{"compound": "Sr3Mg4La", "space_group": "No. 123", "method": "DFT-r2SCAN", "density of states N(E) averaged over approximately EF ± 0.4 eV [states/eV per atom]": 0.916}
{"compound": "NiCoMoS4", "space_group": "No. 160", "method": "r2SCAN+rVV10", "average volume per atom [Å³ per atom]": 15}
{"compound": "Ca3Au8Sn3", "space_group": "No. 12", "method": "DFT-r2SCAN", "density of states at the Fermi level with spin-orbit coupling [per eV per atom]": 0.37}
{"compound": "Ti3CN2(011)", "space_group": "No. 71", "system": "outermost layer a half layer of Ti, subsurface N, Ti and C", "method": "DFT-r2SCAN", "out-of-plane displacement of outer titanium atoms (positive away from the slab centre) [Å]": -0.18}
{"compound": "CaCu6Si2", "space_group": "No. 123", "method": "DFT-HSE06", "calculated energy band gap [eV]": 0.0}
{"compound": "Sc5GaSi2", "space_group": "I4/mcm", "method": "DFT-r2SCAN", "minimum Si–Si interatomic distance [Å]": 2.55, "shortest Sc–Si bond length [Å]": 2.75, "shortest Sc–Ga bond length [Å]": 2.96}
{"compound": "LaSc2Al3", "space_group": "No. 123", "method": "DFT-r2SCAN", "interband part of Im ε(ω) at a photon energy of 3 eV": 14, "interband part of Im ε(ω) at a photon energy of 5 eV": 5.8}
{"compound": "CuAlHfS4", "space_group": "No. 74", "system": "electron transport", "method": "HSE06 + SOC", "thermoelectric power (TEP) at 600 K with doping of 1e+18 per cubic centimetre [μV K⁻¹]": -454, "thermoelectric power (TEP) at 600 K with doping of 1e+19 per cubic centimetre [μV K⁻¹]": -262, "thermoelectric power (TEP) at 600 K with doping of 1e+20 per cubic centimetre [μV K⁻¹]": -111}
{"compound": "melt-quenched amorphous Ga0.5Sn0.23Zn0.18Zr0.09O1.57", "method": "r2SCAN+rVV10", "remark": "a learned potential made the glass", "harmonic heat capacity at 500 K [kJ/(kg K)]": 0.533, "harmonic heat capacity at 600 K [kJ/(kg K)]": 0.551}
{"compound": "alpha-silver antimony sulfide", "space_group": "No. 15", "system": "Sn_Sb defect", "method": "r2SCAN with HSE06 band edges", "0–0 transition energy for electron capture starting from charge state 0 [eV]": 1.41, "relaxation energy for electron capture in charge state 0 [eV]": 0.27, "mean phonon energy ħω for electron capture at q = 0 [meV]": 26, "lower bound to the Huang-Rhys S factor for electron capture at a centre in charge state 0": 10.0, "configuration-coordinate crossing-point barrier for electron capture by the 0 charge state [eV]": 1.22, "PL peak position for radiative electron capture by the 0 charge state [eV]": 1.14}
{"compound": "Be2Ga2Al4O11", "space_group": "C2/c", "system": "(31-1) surface", "method": "DFT-r2SCAN", "surface formation energy [J/m²]": 1.7}
{"compound": "gallium iodate", "space_group": "No. 173", "method": "DFT-r2SCAN", "band center of the strongest IR absorption [cm-1]": 694, "integrated intensity of the strongest infrared absorption band [km/mol]": 2391, "total infrared intensity [km/mol]": 7778, "ωLO,max [cm-1]": 843}
{"compound": "SrV3O9", "space_group": "No. 20", "method": "DFT-r2SCAN", "bulk modulus divided by modulus of rigidity": 2.54, "vl [km/s]": 3.88, "transverse speed of sound [km/s]": 1.97, "average sound velocity [km/s]": 2.21, "Debye temperature θD [K]": 256, "amorphous limit of the lattice thermal conductivity [W/m-K]": 0.66}
{"compound": "pyrite-type palladium(II) fluoride", "method": "DFT-r2SCAN", "highest lattice vibrational frequency [cm-1]": 455, "highest LO phonon frequency at Γ [cm-1]": 455, "average phonon frequency [cm-1]": 244, "Debye temperature ΘD based on the mean phonon frequency ⟨ω⟩ [K]": 468, "widest gap in the phonon density of states [cm-1]": 45, "zero-point energy (ZPE) [meV per atom]": 45.3}
{"compound": "NaAl(SO4)2", "space_group": "C2/m", "method": "DFT-r2SCAN", "Bader partial charge averaged over Na sites [e]": 0.92, "Bader partial charge averaged over Al sites [e]": 2.63, "Bader partial charge averaged over S sites [e]": 4.14, "Bader partial charge averaged over O sites [e]": -1.48}
{"compound": "FeAs2", "space_group": "Pnnm", "system": "(010) surface, ending in As over Fe", "method": "DFT-r2SCAN", "energy of occupied surface states above the valence band maximum [eV]": 0.39, "isotropic part of the surface stress tensor (positive for tension) [N/m]": 1.0}
{"compound": "Na3CuTi2S6", "space_group": "No. 12", "method": "DFT-HSE06", "calculated minimum direct band gap [eV]": 1.15, "calculated Eg (with SOC) [eV]": 1.15}
{"compound": "NaBaUN3", "space_group": "No. 15", "method": "DFT-r2SCAN", "Bader partial charge averaged over Na sites [e]": 0.83, "Bader partial charge averaged over Ba sites [e]": 1.44, "Bader partial charge averaged over U sites [e]": 2.36, "Bader partial charge averaged over N sites [e]": -1.55}
{"compound": "stannite copper zinc tin sulfide", "method": "HSE06 + SOC", "intrinsic Seebeck coefficient along the a axis at 600 K [μV K⁻¹]": -556, "intrinsic Seebeck coefficient along the a axis at 900 K [μV K⁻¹]": -338, "Seebeck tensor component Scc at 600 K without doping [μV K⁻¹]": -565, "Seebeck tensor component Scc at 900 K without doping [μV K⁻¹]": -328}
{"compound": "Nb5O2", "space_group": "No. 139", "method": "r2SCAN+D3(BJ)", "unit cell dimension a [Å]": 3.156, "c lattice constant [Å]": 19.45, "ρ [g/cm3]": 8.514, "mean nearest-neighbour distance [Å]": 2.337, "avg. distance from O to its 6 NNs [Å]": 2.275}
{"compound": "Ba2MgAg3In4", "space_group": "No. 115", "method": "DFT-r2SCAN", "absorption cross section per unit volume of a small sphere in water from 400 to 700 nm [μm²/μm³]": 29, "absorption cross section per unit volume of a small sphere in water from 700 to 1350 nm [μm²/μm³]": 5.1}
{"compound": "Y2PTe(10-11)", "space_group": "No. 194", "system": "outermost layer a half layer of P, subsurface Te", "method": "r2SCAN+rVV10", "isotropic part of the surface stress tensor (positive for tension) [N/m]": 0.2}
{"compound": "USiSe", "space_group": "I4/mmm", "method": "DFT-r2SCAN", "CIELAB lightness L*": 69, "redness (a*)": 0.00, "yellowness (b*)": 3, "CIELAB chroma C*": 3}
{"compound": "HfTiCu", "space_group": "No. 107", "method": "DFT-r2SCAN", "mean Bader atomic volume of hafnium [Å³]": 19.4, "mean Bader atomic volume of titanium [Å³]": 12.6, "mean Bader atomic volume of copper [Å³]": 18.5}